Simulation summary

With r2SCAN+rVV10, we obtain for Cs2ThBr2Cl4 (space group C2/m) an average Bader volume of Cs of 38.2 Å3, an average Bader volume of Th of 20.2 Å3, an average Bader volume of Br of 39.3 Å3 and an average Bader volume of Cl of 33.6 Å3. With r2SCAN shifted to the HSE06 gap, we obtain for KAuF6 (space group R-3m) a n(E ⊥ c) at 589 nm of 1.70 and a nc(589 nm) of 1.75. Calculations on CdSn5Se6 (space group C2/m) with LAK (remark: doubtful: it includes the strain energy of another functional's geometry) yield a ΔEf of -0.35 eV per atom. Calculations on TiCoNiGe (space group I-4m2) with r2SCAN yield a single-crystal elastic constant C11 of 265 GPa, a single-crystal elastic constant C12 of 129 GPa, a single-crystal elastic constant C13 of 161 GPa, a single-crystal elastic constant C33 of 237 GPa, a single-crystal elastic constant C44 of 105 GPa and a single-crystal elastic constant C66 of 93.4 GPa. With r2SCAN with HSE06 band edges, we obtain for a lithium vacancy defect (Vac_Li) in Li5TlO4 (space group P42/nmc) (4d site at (0.25, 0.25, 0.15)) (remark: further charges may be stable) a number of singly occupied orbitals in the +2 charge state of 1, a number of singly occupied orbitals in the 0 charge state of 1 and a number of singly occupied orbitals in the -1 charge state of 0.00. Calculations on the vacancy–calcium complex (Vac_O–Ca_Zr) in baddeleyite (zirconium(IV) oxide) with HSE06 (remark: the host may rearrange around Ca_Zr–v_O(+2); a lower state of Ca_Zr–v_O(+2) may be missing; shallow levels aren't counted) yield a highest stable charge state of 2 e. With r2SCAN, we obtain for Sr2MgSn8 (space group P4/mmm) a Re εr at 633 nm wavelength of -24 and an ε2 at 633 nm of 17. With DD-RSH-CAM, we obtain for tantalum-site platinum (Pt_Ta) in B-ditantalum pentoxide (remark: further charges may be stable) an emission bandwidth at 300 K for electron capture by a center of charge 0 of 0.73 eV. Calculations on Fm-3m Pt(111) on R3m MoS2(0001) with r2SCAN+rVV10 with HSE06 band edges (remark: this method failed a lab check: a barrier's change between two metals on one substrate) yield a Schottky barrier to the conduction band of 0.80 eV and a Schottky barrier to the valence band of 0.62 eV. When Pt on MoS2 is measured, the Schottky barrier for electrons is 230 meV, or 0.23 eV (from transistor contacts). Calculations on La2Pt8Ge (space group Amm2) with r2SCAN yield a worst-axis resistivity scaling figure of merit ρ0 × λ of 26.4 ×10⁻¹⁶ Ω m². Calculations on ScAg4 (space group I4/m) with r2SCAN yield a lightness (L*) of 80, an a* of -2, a yellowness (b*) of 7 and a CIE 1976 a,b chroma of 7. With r2SCAN, we obtain for La3Cu3Zn8 (space group Immm) a bare Drude plasma energy of 3.53 eV, a lowest of the three principal unscreened plasma energies of 2.87 eV, a ħω of the lowest plasmon of 12.71 eV, a plasmonic quality factor −ε1/ε2 at 633 nm of 0.47, a solar absorptance of an opaque sample of 33 % and a visible light transmittance of a 10 nm film of 24 %. With r2SCAN+rVV10, we obtain for Rb2Pu2ZrSe6 (space group C2/m) a ΔEf of -1.75 eV per atom. With r2SCAN, we obtain for Ba2GaSn2 (space group Amm2) a worst-axis resistivity scaling figure of merit ρ0 × λ of 82.1 ×10⁻¹⁶ Ω m². With r2SCAN, we obtain for Ca3CuRhO6 (space group C2/c) (at 600 K) a frequency below which phonons contribute 50% of κL of 71 1/cm and a frequency below which phonons contribute 90% of κL of 240 1/cm. Calculations on C10H14ClN3O2 (space group Cc) with r2SCAN+rVV10 yield a H–O nearest-neighbor distance of 0.97 angstrom, a H–N nearest-neighbor distance of 1.04 angstrom, a C–H nearest-neighbor distance of 1.08 angstrom, a C–N nearest-neighbor distance of 1.33 angstrom and a H–Cl nearest-neighbor distance of 2.18 angstrom. Calculations on Zr2BiSb (space group R3m) (-1.5% uniaxial strain along [0001]) with PBEsol yield a mean density of states in a window of roughly ±0.2 eV centred on EF of 0.290 states/eV per atom, a mean Fermi speed of 3.035 10⁵ m/s, an E_strain of 1.098 meV/atom and a uniaxial stress (tension positive) of -0.940 GPa. Calculations on boron monosulfide (BS) (space group P-3m1) with r2SCAN+D3(BJ) yield an absorption edge at α = 10 μm⁻¹ of 4.033 eV, a reflectance (589 nm) of 19.87 %, a refractive index at 589 nm of 2.608, an optical constant k at λ = 589 nm of 0.000, a refractive index at 193 nm of 3.861 and an optical constant k at λ = 193 nm of 0.947. Calculations on the fluorine–fluorine complex (F_O–F_O) in alpha-quartz germanium(IV) oxide with HSE06 yield a pair binding energy for F_O[+] + F_O[+] ⇌ (F_O–F_O)[2+] (> 0 is attractive) of -0.36 eV, a pair binding energy for F_O[-] + F_O[+] ⇌ (F_O–F_O)[0] (> 0 is attractive) of 1.85 eV and a pair binding energy for F_O[-] + F_O[-] ⇌ (F_O–F_O)[2-] (> 0 is attractive) of -0.38 eV. Calculations on a neutral tin antisite on the germanium site (Sn_Ge) (next to 5 S and 1 Se) in Sn8Ge2S9Se (space group P1) (relative to the pure elements, supercell of 40 atoms) with LDA (remark: doubtful: it includes the strain energy of another functional's geometry) yield a formation enthalpy of -0.45 eV. Calculations on the junction between β-Ga1.5Al0.5O3 and β-In0.5Al1.5O3, coherently strained to (010)-oriented β-Ga2O3 with a dielectric-dependent hybrid with spin–orbit coupling (remark: this method failed a lab check: barrier for holes) yield a valence band offset Ev(β-Ga1.5Al0.5O3) − Ev(β-In0.5Al1.5O3) of 0.304 eV. Calculations on C11H8Br2 (space group P21) with r2SCAN+rVV10 shifted to the HSE06 gap yield a calculated excess of the optical onset over the energy gap of 0.22 eV, an absorption threshold for vertical transitions at α = 10 μm⁻¹ of 3.26 eV, a direct optical absorption coefficient α at λ = 589 nm of 0.00 per μm and a limiting efficiency of a 0.5-micrometre-thick solar cell based on the direct absorption spectrum of 2.2 %. Calculations on Ti3Si (space group P42/n) (at 300 K) with r2SCAN (remark: metallic, and in good metals electrons carry most of the heat; the lattice part leaves out scattering by electrons, so may be too high) yield an a-axis lattice thermal conductivity of 7.7 W/mK, a lattice thermal conductivity along the b axis of 7.7 W/mK and a κL along c of 10 W/mK. Calculations on CuCr3O8 (space group C2/m) (at 300 K) with r2SCAN+U yield a lattice contribution to the thermal conductivity of 3.7 W/mK, a monoisotopic lattice thermal conductivity of 3.7 W/mK, a κph with boundary scattering for 100 nm grains of 3.0 W/mK, a lattice heat diffusivity of 1.4 mm²/s, a constant-volume heat capacity of 2.58 MJ/(m³ K) and a mode-heat-capacity-weighted average anharmonic linewidth as a percentage of frequency of 2.7.